Calculated properties

Formula  Symmetry  Functional  Remark  Result
Na3LiCl4  Pm-3m, No. 221  DFT-PBE  -  unit cell volume 175.5 Å³; number of formula units Z 1; volume per atom 21.94 Å³
PdGeTe  F-43m, No. 216  SevenNet-l3i5 (machine-learned potential)  -  unit cell volume 272.1 Å³; number of atoms in the cell 12; volume per atom 22.67 Å³
GaAl3PAs3  Cm, No. 8  vdW-DF2  -  unit cell volume 394.2 Å³; number of atoms in the cell 16
SrB3O5Cl  P-421m, No. 113  DFT-r2SCAN  -  unit cell volume 261.0 Å³; number of formula units Z 2; volume per atom 13.05 Å³
hexagonal close-packed zirconium  -  DFT-r2SCAN  -  unit cell volume (2 atoms) 47.02 Å³; volume per atom 23.51 Å³
Cd2Al3InSe8  C2, No. 5  DFT-PBEsol  -  unit cell volume 725.2 Å³; number of atoms in the cell 28
Nd2B8O15  P2/c, No. 13  DFT-r2SCAN  -  unit cell volume (50 atoms) 425.5 Å³
Ta2W2MoN5  P3m1, No. 156  DFT-r2SCAN  -  unit cell volume (10 atoms) 104.1 Å³
hcp elemental lithium  P63/mmc, No. 194  RPBE+D3  -  unit cell volume 40.30 Å³; number of atoms in the cell 2
In2PAs  R3m, No. 160  DFT-PBEsol  -  unit cell volume (hexagonal axes) 642.3 Å³; number of formula units Z 6
NiAuAg2  R3m, No. 160  EAM (force field)  -  unit cell volume (hexagonal axes, Z = 3) 189.3 Å³; volume per atom 15.77 Å³
CaMo4Au2  R3m, No. 160  DFT-r2SCAN  -  unit cell volume (hexagonal axes, 42 atoms) 785.8 Å³
nickeline (NiAs)  P63/mmc  PET-MAD-S 1.6 (machine-learned potential)  -  unit cell volume (4 atoms) 56.12 Å³
ErPt2 Laves phase  -  rVV10  -  unit cell volume (24 atoms) 462.2 Å³; volume per atom 19.26 Å³
carbon dioxide (CO2)  P42/mnm, No. 136  rVV10  doubtful: two programs disagree under rVV10  unit cell volume 83.75 Å³; number of formula units Z 2
ZnBe3Te4  I-42m  r2SCAN+rVV10  -  unit cell volume (16 atoms) 381.4 Å³
Ru2AlAs  P21, No. 4  DFT-r2SCAN  -  unit cell volume 113.5 Å³; number of formula units Z 2
CaNi2Ge2  I4/mmm  MACE-MPA-0 (machine-learned potential)  -  unit cell volume 166.9 Å³; number of atoms in the cell 10
YInF6  P4/mmm, No. 123  r2SCAN+SOC  -  unit cell volume 153.4 Å³; number of formula units Z 1; volume per atom 19.17 Å³
Ca2Hf3O8  C2/m, No. 12  SevenNet-l3i5 (machine-learned potential)  -  unit cell volume (Z = 2) 372.3 Å³
Cs2AlGaF8  I4/mmm, No. 139  DFT-PBEsol  -  unit cell volume 373.8 Å³; number of formula units Z 2
Ge3SnS3Se  R3m, No. 160  DFT-HSE06  doubtful: it relaxed to a cell whose proportions differ from the given one's by over 8%  unit cell volume (hexagonal axes) 545.1 Å³; number of atoms in the cell 24
SrRh12B6  R-3m  DFT-r2SCAN  -  unit cell volume (hexagonal axes) 722.2 Å³; number of atoms in the cell 57
Ag3O  P-31m, No. 162  DFT-PBEsol  -  unit cell volume (Z = 2) 118.2 Å³